Calculated properties

BiSe2 [C2/m, #12], selenium-site arsenic, site 4i at 0.39 0 0.93
functional: DD-RSH-CAM
charge-state transition level (+3/-1) referenced to the VBM: 0.54 eV
charge-state transition level (+3/-1) under the CBM: 0.52 eV